Formula; Symmetry; Method; Remark; Result
Rb2Hg3Sn2S8; P-1; HSE06 hybrid DFT; doubtful: it relaxed to a cell whose proportions differ from the given one's by over 8%; "unit-cell volume (15 atoms) 472.2 Å³; volume per atom 31.48 Å³"
InSn3Sb; C2/m; r²SCAN+rVV10; -; "unit cell volume 698.8 Å³; number of atoms in the cell 20"
orthorhombic Ba2PdAuP2; Amm2; r2SCAN meta-GGA; -; conventional cell volume (12 atoms) 301.3 Å³
wurtzite CdSe; P63mc; DFT (PBE); -; "volume of the unit cell 119.1 Å³; number of atoms in the cell 4; volume per atom 29.78 Å³"
cubic Y3GaC; Pm-3m; r2SCAN meta-GGA; -; unit cell volume (Z = 1) 114.4 Å³
triclinic C28H32N16; P-1; r²SCAN+rVV10; -; unit cell volume (76 atoms) 675.6 Å³
hexagonal WSSe; P-6m2; GFN1-xTB (tight binding); -; volume of the unit cell (6 atoms) 107.1 Å³
hexagonal YWB4; P6/mmm; DFT-LDA; -; "unit-cell volume 57.82 Å³; number of atoms in the cell 6"
serpentine Co3Si2O5(OH)4; P31m; r²SCAN+rVV10; -; "unit-cell volume 177.1 Å³; number of atoms in the cell 18"
cubic Cu3In; Pm-3m; SevenNet-0 (machine-learned potential); -; "cell volume V 57.58 Å³; number of atoms in the cell 4"
triclinic K16PdTi15S40; P1; r²SCANh; -; "volume of the unit cell 1782 Å³; number of atoms in the cell 72; volume per atom 24.75 Å³"
hexagonal SnO2; P6222; DFT (PBE); -; "cell volume V 209.0 Å³; number of formula units Z 3"
NbRhGe; F-43m; DFT-LDA; -; "unit cell volume 202.0 Å³; number of atoms in the cell 12; volume per atom 16.83 Å³"
trigonal TaHfMo4; P-3m1; DFT (PBEsol); -; volume of the conventional unit cell (6 atoms) 98.15 Å³
monoclinic ZrSi2O6; C2/c; r2SCAN meta-GGA; -; unit-cell volume (36 atoms) 462.2 Å³
orthorhombic HfNiSi2; Pmn21; r2SCAN meta-GGA; -; "volume of the unit cell 111.3 Å³; number of formula units Z 2"
Nb6CN5; P-6m2; optB88-vdW; -; "unit cell volume (12 atoms) 132.6 Å³; volume per atom 11.05 Å³"
orthorhombic Sc2Fe4SiGeC2; Amm2; PET-OMat-S (machine-learned potential); -; cell volume V (20 atoms) 249.8 Å³
tetragonal YCoGa3Ge; I4mm; r2SCAN meta-GGA; -; "conventional cell volume 413.5 Å³; number of formula units Z 4"
rhombohedral Ta3C2; R3m; PET-OMAD-S (machine-learned potential); -; "cell volume V (hexagonal axes, Z = 3) 188.8 Å³; volume per atom 12.59 Å³"
monoclinic Zn8Ge8BiSb15; C2; HSEsol; -; "unit cell volume 1784 Å³; number of atoms in the cell 64"
monoclinic Sb4Se5S; P21/m; r²SCAN+rVV10; -; "unit cell volume 549.8 Å³; number of formula units Z 2"
trigonal Ga2AlAs2Sb; P3m1; DFT-LDA; -; "cell volume (Z = 1) 144.8 Å³; volume per atom 24.13 Å³"
hexagonal GdNbC2; P63/mmc; r2SCAN meta-GGA; -; unit-cell volume (8 atoms) 110.3 Å³
Zr2As; I4/mmm; DFT (PBEsol); -; "volume of the conventional unit cell 229.3 Å³; number of atoms in the cell 12"
rhombohedral TeO3; R-3c; DFT (PBE); doubtful; unit cell volume (hexagonal axes, Z = 6) 292.2 Å³
monoclinic Sn3SiGe2N8; Cm; DFT (PBEsol); -; "unit cell volume (28 atoms) 316.4 Å³; volume per atom 11.30 Å³"
cubic Ag3GeO4; P-43n; r2SCAN meta-GGA; -; conventional cell volume (Z = 2) 219.0 Å³
orthorhombic CdPb4SeTe4; Imm2; r²SCAN+rVV10; -; "volume of the unit cell (Z = 2) 653.3 Å³; volume per atom 32.67 Å³"
orthorhombic TiCo; Pnma; r2SCAN meta-GGA; -; "conventional cell volume 103.9 Å³; number of atoms in the cell 8"
alpha-KLuW2O8; -; r2SCAN meta-GGA; -; "volume of the unit cell 616.8 Å³; number of formula units Z 4"
Bi3AlO6; R3; SevenNet-l3i5 (machine-learned potential); -; "unit cell volume (hexagonal axes, Z = 3) 434.7 Å³; volume per atom 14.49 Å³"